[r²SCAN] Li6MgCl8 Suzuki phase: highest lattice vibrational frequency = 399 1/cm, DOS-weighted average phonon frequency ω_av = 194 1/cm, Debye temperature from the mean phonon frequency = 372 K, width of the largest phonon bandgap = 0 1/cm, zero-point vibrational energy (ZPVE) = 36.0 meV/atom, isochoric specific heat capacity (298 K) = 0.988 J/(g K)
[r2SCAN with the gap of HSE06, with independent particles] La3NbO7 (space group Cmcm): largest principal static electronic refractive index n(0) = 2.10, oscillator energy in the single-oscillator model of refractive index dispersion = 8.7 eV
[HSE06 + spin-orbit coupling] Ge/Si0.625Ge0.25Sn0.125 on Ge(001): VBM of Ge relative to Si0.625Ge0.25Sn0.125 = 0.291 eV, calculated band gap of Ge = 0.716 eV, calculated band gap of Si0.625Ge0.25Sn0.125 = 0.744 eV
[HSE06] rhombohedral SrTiO3 (STO) (space group R-3c): calculated band gap = 3.4 eV; vs observed: SrTiO3 (perovskite): band gap = 3.2 eV (indirect, approximate)
[r2SCAN+U] rhombohedral RbMn(NO2)3 (space group R3): enthalpy of formation = -0.9 eV per atom
[r2SCAN+rVV10] monoclinic SiAs (space group C2/m), at 600 K: median speed of heat-carrying phonons along the lowest-κ direction = 0.87 km/s, median phonon scattering time for heat-carrying modes in the direction of poorest heat conduction = 37 ps
[r²SCAN] tetragonal Ti4FeZn3 intermetallic (space group P4/mmm): volume dependence of the magnetic moment, ∂ln m/∂ln V = 1.87, inverse volume compressibility = 121 GPa
[HSE06] wurtz-stannite Ag2CdGeS4, Cd antisite on the Ge site (CdGe) (remark: further charges may be stable): E(+1/0) - E_VBM = 0.04 eV, E_CBM - E(+1/0) = 1.72 eV, E(0/-2) - E_VBM = 0.82 eV, E_CBM - E(0/-2) = 0.94 eV
[HSE12s] orthorhombic Ta5Ru6Pt intermetallic (space group Immm), (010) face, slab thickness = 10.2 Å (remark: doubtful: it includes the strain energy of another functional's geometry): surface energy = 2.6 J m⁻²
[r²SCAN] rhombohedral Ni2IrPt intermetallic (space group R-3m): bare intraband plasma frequency ħω_p = 6.05 eV, smallest principal value of unscreened ħω_p = 4.16 eV, plasmonic FOM (−Re ε/Im ε) at 633 nm = 0.81, percentage of solar radiation absorbed by an opaque slab = 23 %, luminous transmittance of a 10 nm thick film = 17 %, width of the hyperbolic region = 0.00 eV
[r²SCAN] monoclinic In16O17 (indium oxide) (space group Cm), temperature: 300: maximum directional lattice thermal conductivity at 300 K from the Boltzmann transport equation with r2SCAN = 3.23 W/m·K, mean κ_lat at 300 K with no phonon–isotope scattering (r2SCAN phonon BTE) = 2.44 W/m·K, four-phonon contribution to the total scattering rate of heat-carrying phonons at 300 K (BTE, r2SCAN) = 35.6 %, Λ at κ_cum/κ_L = 0.5 (r2SCAN phonon BTE, 300 K) = 9.1 nm, a-axis lattice thermal conductivity at 300 K (r2SCAN, phonon BTE) = 2.99 W/m·K, b-axis κ_l at T = 300 K obtained by solving the BTE with the r²SCAN functional = 1.09 W/m·K
[r2SCAN + spin-orbit coupling] orthorhombic CuAlHfS4 (copper aluminum hafnium sulfide) (space group Imma) (remark: The undoped crystal's own electrons and holes change the coefficient by 10 μV/K or more up to 10¹⁹ per cm³ at 600 K and up to 10²⁰ at 900 K, and the second set's often at heavier doping and lower temperature too. Those values, of which some even have their sign reversed, hang on the gap, and on giving electrons and holes the same relaxation time. r2SCAN usually makes a gap too narrow. HSE06 gives these bands a gap of 1.08 eV): relaxation-time-normalized electrical conductivity of the undoped crystal parallel to the c axis at 300 K = 0.00073 ×10¹⁸ per Ω m s, relaxation-time-normalized electrical conductivity of the undoped crystal parallel to the c axis at 600 K = 0.086 ×10¹⁸ per Ω m s, relaxation-time-normalized electrical conductivity of the undoped crystal parallel to the c axis at 900 K = 0.51 ×10¹⁸ per Ω m s
[r2SCAN+rVV10] BiCuSe2 (space group Pnma): Bi 6s orbital occupancy per atom = 1.9, DOS-weighted average of E − E_VBM over occupied Bi 6s states = -11.07 eV, Bi 6p orbital occupancy per atom = 2.5, Cu 3d orbital occupancy per atom = 9.7, DOS-weighted average of E − E_VBM over occupied Cu 3d states = -2.05 eV, Se 4p orbital occupancy per atom = 4.6
[r²SCAN] Zr2MgTi5Ru4 (space group I4mm), close pair: average DOS within approximately ±0.4 eV of the Fermi level = 0.672 states/eV per atom, pair interaction energy (negative = attractive) = 0.280 eV
[r²SCAN] hexagonal Sc2Pd3Ag3 intermetallic (space group P63/mmc): shear elastic modulus = 40.0 GPa, Young's modulus of elasticity = 109 GPa, Poisson's ratio = 0.36, density ρ = 9.10 g cm⁻³, inverse volume compressibility = 129 GPa, universal anisotropy index (5G_V/G_R + K_V/K_R − 6) = 0.35
[MS1] rhombohedral Ca2Pd3Si (calcium palladium silicide) (space group R-3m): average DOS within approximately ±0.4 eV of the Fermi level = 0.346 states/eV per atom
[HSE06] triclinic C15H15Cl2N3O4 (space group P-1): calculated direct band gap = 4.45 eV, calculated band gap with SOC = 4.45 eV
[r2SCAN+rVV10] cyanospinel potassium tetracyanocadmate: calculated band gap = 6.4 eV
[r²SCAN] Co4Ge5 (space group P-4c2): Co 3d orbital occupancy per atom = 8.0, cobalt 3d band centre (filled states only, Fermi level at zero) = -2.07 eV, Ge 4s orbital occupancy per atom = 1.5, germanium 4s band centre (filled states only, Fermi level at zero) = -8.90 eV, Ge 4p orbital occupancy per atom = 2.7, germanium 4p band centre (filled states only, Fermi level at zero) = -3.94 eV
[r²SCAN] tetragonal EuOs2P2 (europium osmium phosphide) (space group I4/mmm): Eu 5d orbital occupancy per atom = 1.7, Eu 4f orbital occupancy per atom = 6.8, europium 4f band centre (filled states only, Fermi level at zero) = -0.49 eV, Os 5d orbital occupancy per atom = 7.0, osmium 5d band centre (filled states only, Fermi level at zero) = -3.30 eV, P 3p orbital occupancy per atom = 3.4
[r²SCAN] monoclinic Cu3V2O8 (copper(II) orthovanadate) (space group P21/c), T/K = 300: median speed of heat-carrying phonons along the lowest-κ direction = 1.5 km/s, median phonon scattering time for heat-carrying modes in the direction of poorest heat conduction = 11 ps
[r²SCAN] tetragonal PdCuAs (palladium copper arsenide) (space group I4mm): magnitude of e²qQ/h at the As site = 46.4 MHz, highest-frequency As NQR line = 23.2 MHz
[r2SCAN+rVV10] tetragonal Ca8As5Se (space group I-4): ρ × λ (worst axis) = 47.7 ×10⁻¹⁶ Ω m²
[r²SCAN] tetragonal Ca3MgS4 (calcium magnesium sulfide) (space group P4/mmm): n-type DOS effective mass = 0.77 m0, CB effective density of states at 300 K = 1.7e+19 per cm³, energy difference between the first and second conduction bands = 0.56 eV, hole effective mass m_h* = 0.98 m0, hole DOS mass m_dh = 1.5 m0, effective density of states at the valence band edge at 300 K = 4.7e+19 per cm³